We ran RPBE on the (001) surface of Th5PSe4 [I4/mmm] (remark: on the second side of (001), next to Th) and found that its RPBE activation energy for N₂* dissociation is 0.90 eV, its RPBE energy barrier for dissociative chemisorption of N₂(g) is 0.48 eV, its final-state energy EFS for N₂ dissociation (adjacent fragments, RPBE) is -1.31 eV and its transition-state energy ETS for dissociative adsorption of N₂ with the RPBE functional is 0.48 eV.